DFT results

At the r²SCAN level, Zn2AgIr (space group P4/mmm) shows an imaginary dielectric function ε2 (interband only) at 3 eV of 9.3 and an imaginary dielectric function ε2 (interband only) at 5 eV of 7.0.
At the AM05 level, InZr4MgC2 (space group P-6m2) shows a N(E) within ~0.2 eV of EF of 0.602 states/eV per atom.
According to HSE06, ordered Mg0.25Zn0.75S0.5Te0.5 (space group C2) has a lowest ω_opt(Γ) (< 0 if imaginary) of 69.09 cm-1.
At the r²SCAN level, ordered Sn0.5Si3.5N5 (space group Pc) shows an electric field gradient Vzz at Sn of -28.4 ×10²¹ V/m² and a quadrupole asymmetry parameter for tin of 0.33.